{"compound": "Na2TlPO4", "space_group": "I-42m", "method": "HSE06", "lattice constant a [Å]": 5.620, "lattice constant c [Å]": 7.475, "density [g/cm³]": 4.857, "mean distance to the nearest neighbour [Å]": 1.906}
{"compound": "LuNbOs2", "space_group": "P4/mmm", "method": "r²SCAN", "states at the Fermi level per eV per atom of its element (Lu 5d)": 0.11, "states at the Fermi level per eV per atom of its element (Lu 4f)": 0.002, "states at the Fermi level per eV per atom of its element (Nb 4d)": 0.20, "states at the Fermi level per eV per atom of its element (Os 5d)": 0.13}
{"compound": "RuTa2O6 (ruthenium tantalum oxide)", "space_group": "P42/mnm", "method": "r²SCAN", "volume [Å³ per atom]": 12}
{"compound": "BeO", "space_group": "P42/mnm", "system": "electrons", "method": "PBEsol on HSE06 bands", "density of states mass of all valleys at 300 K [m_e]": 0.58, "effective density of states at 300 K [×10¹⁹ per cm³]": 1.1, "modelled Seebeck coefficient at 1e18 per cm3 at 300 K [μV/K]": -380, "modelled highest power factor at 300 K [μW/(cm K²)]": 23, "electronic permittivity": 2.80, "static permittivity": 6.8}
{"compound": "Sn4GeTe5", "space_group": "I4", "system": "strained +3.38% in shear between [100] and [001]", "method": "r²SCAN", "lowest optical phonon at the zone centre (negative if imaginary) [cm⁻¹]": 34.93}
{"compound": "ZrTe", "space_group": "P-6m2", "system": "-0.75% uniaxial strain along [11-20]", "method": "WC", "density of states within about 0.2 eV of the Fermi level [states/eV per atom]": 0.166, "mean Fermi velocity [10⁵ m/s]": 2.585, "energy relative to the unstrained cell [meV/atom]": 0.415, "uniaxial stress, positive in tension [GPa]": -0.815}
{"compound": "CuCo3O4 (copper cobalt oxide)", "space_group": "P-3m1", "method": "r²SCAN+U", "net magnetic moment [μB per atom]": 0.2}
{"compound": "PbZn3SSe3", "space_group": "Pmm2", "system": "+1% uniaxial strain parallel to [010]", "method": "PBEsol", "mean electron effective mass [electron masses]": 0.28}
{"compound": "CaGaP", "space_group": "Pnma", "system": "(001) surface", "method": "r²SCAN+rVV10", "surface energy [J/m²]": 0.9}
{"compound": "YAgTe2 (yttrium silver telluride)", "space_group": "P-421m", "system": "Te_i defect", "method": "r²SCAN+rVV10 with HSE06 band edges", "zero phonon line (hole capture at charge -1) [eV]": 1.12, "relaxation energy (hole capture at charge -1) [eV]": 0.49, "mean phonon energy (hole capture at charge -1) [meV]": 11, "lower bound on the Huang Rhys factor (hole capture at charge -1)": 46.5, "classical barrier to nonradiative capture (hole capture at charge -1) [eV]": 0.20, "emission peak if radiative (hole capture at charge -1) [eV]": 0.63}
{"compound": "Ca3LaIr", "space_group": "C2/m", "method": "r²SCAN", "computed band gap [eV]": 0.0}
{"compound": "intermetallic Mg5Ga4Al", "space_group": "P4/mmm", "method": "r²SCAN", "interband ε2 (0.5 eV)": 30, "interband ε2 (0.75 eV)": 13, "interband ε2 (1 eV)": 17, "interband ε2 (1.25 eV)": 34, "interband ε2 (1.5 eV)": 17, "interband ε2 (2 eV)": 26}